DFT results

Compound & Symmetry & Case & Theory & Remark & Result \\
\hline
Nb$_{3}$B$_{2}$ (100) [P4/mbm]/ZrS (001) [P4/nmm] interface & - & - & r²SCAN+rVV10 & - & ideal work of separation (W$_{sep}$) 2.58 J/m2; minimum interfacial distance 2.33 Å; work function of Nb$_{3}$B$_{2}$ minus that of ZrS 0.19 eV \\
CsO3Br & R3m & Se substituting for Br, 1 in 9 & r2SCAN & - & net spin magnetization integrated over the cell 1 μ_B; maximum atom-resolved spin moment 0.203 μ_B \\
ZnSnSb2 & I-42d & +1.2% biaxial strain in the (001) plane & r2SCAN & - & lowest Γ-point phonon frequency excluding acoustic modes (imaginary reported as negative) 50.05 1/cm \\
SrMgAsF & P4/nmm & at 300 K & r2SCAN & - & intragranular κ$_{lat}$ along the a axis (grain size 100 nm) 5.1 W/m·K; single-grain lattice thermal conductivity κ$_{l}$ (b axis, 100 nm grain) 5.1 W/m·K; lattice thermal conductivity κ$_{L}$ of an individual 100 nm crystallite along the c axis 1.4 W/m·K \\
Y2Sc2Ge2N & I4/mmm & - & PBEsol & without LO-TO splitting & top zone-centre optical mode 539 1/cm \\
Mg2ZnTe3 & Cc & - & r²SCAN+rVV10 & - & E$_{hull}$ 14 meV per atom; cohesive energy per atom 2.99 eV/atom; crystallographic density D$_{x}$ 4.35 g/cc; formation energy with SOC -0.841 eV/atom \\
LiThPdIn & F$\bar{4}$3m & - & r2SCAN & - & atomic volume 20.7 Å3/atom \\
K2YBiS4 & P2/m & - & GW (G0W0@r²SCAN) & - & computed band-gap energy 3.27 eV \\
Mn2VSe6 & C2/m & - & r²SCAN + spin-orbit coupling & - & m$_{orb}$(V) for M ∥ b -0.028 μ_B \\
YbFe$_{2}$P$_{2}$ & I4/mmm & - & r2SCAN & - & formation energy from the elements -0.83 eV/atom \\
Y$_{4}$Zr$_{3}$O$_{12}$ & P$\bar{1}$ & - & r²SCAN+rVV10 & - & magnetic moment 0.00 μB/atom \\
Zr$_{2}$PS$_{2}$ & R$\bar{3}$m & - & r²SCAN+rVV10 & - & interband imaginary permittivity ε″ at 0.5 eV 0.05; interband imaginary permittivity ε″ at 0.75 eV 1.3; interband imaginary permittivity ε″ at 1 eV 4.0; interband imaginary permittivity ε″ at 1.25 eV 9.6; interband imaginary permittivity ε″ at 1.5 eV 17; interband imaginary permittivity ε″ at 2 eV 6.9 \\
Ti4W2C3P3 & C2/c & - & r2SCAN & - & atomic volume 12.5 Å3/atom \\
lanthanum magnesium titanate & P2$_{1}$/c & - & r2SCAN & - & crystallographic density D$_{x}$ 6.07 g/cc; formation energy with respect to competing phases -29 meV per atom; cohesive energy per atom 6.69 eV/atom \\
LaAu$_{3}$F$_{12}$ & R$\bar{3}$c & - & r2SCAN & - & electron effective mass in the ab plane 12 m_e; m$_{e}$*[001] 5.9 m_e \\
Ca2NiTaO6 & P21/m & - & r²SCAN+U & - & EFG V$_{zz}$ (Ni) 4.06 ×10²¹ V/m²; asymmetry parameter of the electric field gradient at Ni 0.22; unsigned quadrupole coupling constant (QCC) of Ni 15.9 MHz; highest ν$_{NQR}$(Ni) 8.01 MHz; EFG V$_{zz}$ (Ta) 9.53 ×10²¹ V/m²; asymmetry parameter of the electric field gradient at Ta 0.60 \\
Rb4HgAs2 & R-3m & - & r²SCAN+rVV10 & - & E$_{hull}$ 0.0 meV per atom; cohesive energy per atom 1.99 eV/atom; crystallographic density D$_{x}$ 3.95 g/cc; formation energy with SOC -0.547 eV/atom \\
Cr$_{2}$Ni$_{5}$Rh & Immm & - & r²SCAN + spin-orbit coupling & - & magnetocrystalline anisotropy K 0.22 MJ/m³; magnetocrystalline energy 0.018 meV per magnetic atom; anisotropy field 1.3 T; dimensionless magnetic hardness (κ) 1.22; theoretical limit of the magnetic energy product (BH)_max 37 kJ/m³; spin part of the magnetisation 0.43 T \\
BaPt2 & Fd-3m & (100) surface, ending in Ba over 2 Pt & r2SCAN & - & electron work function 1.93 eV \\
orthorhombic tungsten trioxide & Pbcn & +3.6% uniaxial strain along [001] & PBEsol & doubtful & orientationally averaged effective hole mass (harmonic average) 1.601 m_e \\
Pb6S3Se2Te & P3m1 & - & PBEsol & without LO-TO splitting & top zone-centre optical mode 220 1/cm \\
Nb$_{2}$RuSi$_{2}$ & P4/mbm & - & r2SCAN & - & bulk elastic modulus 218 GPa \\
Ca$_{2}$PtO$_{4}$ & Cmmm & n-type conduction & r²SCAN + spin-orbit coupling & - & S at carrier concentration 1e+18 cm⁻³ and T = 900 K -808 uV/K; S at carrier concentration 1e+19 cm⁻³ and T = 900 K -610 uV/K; S at carrier concentration 1e+20 cm⁻³ and T = 900 K -412 uV/K; S at carrier concentration 1e+21 cm⁻³ and T = 900 K -218 uV/K \\
HgGa$_{4}$As$_{4}$Se & R3m & at 300 K & r²SCAN+rVV10 & - & third- to second-order force ratio F$_{3}$/F$_{2}$ in percent at classical thermal displacements 17; % of heat-carrying phonon scattering from 4ph processes 20; off-diagonal contribution to lattice thermal conductivity in percent 4 \\
Hf$_{2}$NbCo & P4/mmm & - & r2SCAN & - & formation energy from the elements -0.13 eV/atom \\
monoclinic zirconia & P2$_{1}$/c & interstitial iron atom (Fe$_{i}$) & r²SCAN with HSE06 band edges & further charges may be stable & zero-phonon line for electron capture in charge state +3 3.04 eV; reorganization energy for electron capture by the q = +3 defect 0.82 eV; mean phonon energy of the q → q − 1 electron-capture transition with q = +3 69 meV; Huang–Rhys factor (lower bound) for electron capture in the +3 charge state 11.9; emission peak energy for radiative electron capture in charge state +3 2.22 eV \\
Ni$_{7}$Zn$_{2}$Ga$_{3}$ & Fmmm & - & r2SCAN & - & atomic volume 11.5 Å3/atom \\
BaTeS$_{2}$ & Imm2 & hole carriers & HSE06 + spin-orbit coupling & - & largest ratio of power factor to scattering time at 300 K 3.7 ×10¹⁰ W/(m K² s); largest ratio of power factor to scattering time at 600 K 11 ×10¹⁰ W/(m K² s); largest ratio of power factor to scattering time at 900 K 21 ×10¹⁰ W/(m K² s) \\
La$_{2}$MgSb$_{4}$ & P$\bar{4}$m2 & - & r²SCAN+rVV10 & - & reflectance (λ = 450 nm) 45 %; reflectance (λ = 550 nm) 39 %; reflectance (λ = 633 nm) 37 %; reflectance (λ = 650 nm) 36 % \\
ZnFe$_{3}$(P$_{2}$O$_{7}$)$_{2}$ & P2$_{1}$/c & - & r²SCAN+U & - & magnetic moment 0.18 μB/atom \\
Hf3CN2 & I4/mmm & - & r2SCAN & - & computed band-gap energy 0.00 eV \\
Mn$_{3}$WO$_{6}$ & R$\bar{3}$ & - & r²SCAN+U & - & crystallographic density D$_{x}$ 6.18 g/cc; formation energy with respect to competing phases 14 meV per atom \\